Q: What does r2SCAN meta-GGA give for MoAuAl2 (space group P4/mmm)?
A: The mean Bader charge (Mo) is -1.02 e, the mean Bader charge (Au) is -2.05 e and the mean Bader charge (Al) is 1.54 e.

Q: What does r2SCAN meta-GGA give for Ba3Al(BO3)3 (space group R-3) (evaluated at temperature T = 600 K)?
A: The frequency below which heat is carried (50%) is 54 cm-1 and the frequency below which heat is carried (90%) is 178 cm-1.

Task: estimate the r2SCAN+rVV10 result for ZnInSb2 (space group I-42d).
Answer: reflectance (450 nm) 30 %, reflectance (550 nm) 26 %, reflectance (633 nm) 15 % and reflectance (650 nm) 14 %

Task: estimate the r2SCAN meta-GGA result for Ca2RhCuN (space group P4/mmm).
Answer: states at the Fermi level per eV per atom of its element (Ca 3d) 0.32, states at the Fermi level per eV per atom of its element (Rh 4d) 0.45, states at the Fermi level per eV per atom of its element (Cu 3d) 0.039 and states at the Fermi level per eV per atom of its element (N 2p) 0.28

Task: estimate the r2SCAN+rVV10 result for Na2TlYCl6 (space group R-3).
Answer: formation energy -2.15 eV/atom

Q: What does r2SCAN+U, with a whole hole give for NaCu(SO4)F (space group C2/c) (element: O, hole: whole)?
A: The first inflection of the O K edge in r2SCAN+U is 531.1 eV, the first peak of the O K edge in r2SCAN+U is 531.52 eV, the cross-section at the first peak of the O K edge in r2SCAN+U is 0.17 Mb and the tallest peak of the O K edge in r2SCAN+U is 536.5 eV.

Q: What does r2SCAN meta-GGA give for As on Si's site next to P on Si's site in zinc-blende SiGe (space group F-43m) (an ordered alloy) (remark: As_Si–P_Si can rearrange into a lower defect; P_Si(+1) can rearrange into a lower defect)?
A: The binding energy (positive if they attract) (As_Si(+1) + P_Si(+1) → As_Si–P_Si(+2)) is -0.27 eV.

Q: What does r2SCAN shifted to the HSE06 gap give for Fe2AsP3 (space group Pm)?
A: The calculated onset above band gap is 0.54 eV, the onset of direct absorption at 10 per μm is 2.26 eV, the direct absorption at 589 nm is 4.6 per μm and the efficiency of an ideal solar cell 0.5 μm thick by direct absorption is 16.4 %.

Q: What does r2SCAN+rVV10 give for Sr4SeS3 (space group C2/m) (evaluated at temperature T = 300 K)?
A: The lattice thermal conductivity is 7.5 W/(m K), the isotopically pure lattice thermal conductivity is 7.5 W/(m K), the lattice thermal conductivity in 100 nm grains is 4.6 W/(m K), the lattice thermal diffusivity is 5.3 mm²/s, the isochoric heat capacity is 1.41 MJ/(m³ K) and the heat capacity weighted anharmonic linewidth percent of frequency is 1.0.

Task: estimate the r2SCAN+U result for CuMgPtO4 (space group Imma).
Answer: volume 11.2 Å³/atom

Q: What does r2SCAN+rVV10 give for BaAuAs2 (space group Cmcm)?
A: The wavelength (dip in reflectance) is 430 nm and the reflectance (dip in reflectance) is 35 %.

Task: estimate the r2SCAN meta-GGA result for the point defect Al(Ga) (6-fold site) in Y3Cu2Ga9 (space group C2/m) (substituted fraction x = 1/18) (remark: doubtful: the cells may differ in a second way, such as a distortion that only some of them made, so their differences needn't come from the stated change).
Answer: substitution energy -0.06 eV

Task: estimate the r2SCAN meta-GGA result for InGa2AlAs4 (space group I-4).
Answer: volume 24.1 Å³/atom

Task: estimate the r2SCAN+rVV10 result for NaScBr3 (space group P-1).
Answer: magnetic moment 0.00 μB/atom

Q: What does r2SCAN meta-GGA give for MoCr2Ge (space group Ama2)?
A: The volume is 13.6 Å³/atom.

Task: estimate the DFT (PBEsol) result for Ra2MgF6 (space group I4/mmm).
Answer: lowest optical phonon at the zone centre (negative if imaginary) 61.41 cm⁻¹, mean electronic relative permittivity 2.622, long-wavelength refractive index (mean over directions) 1.619 and birefringence (extraordinary less ordinary index) -0.010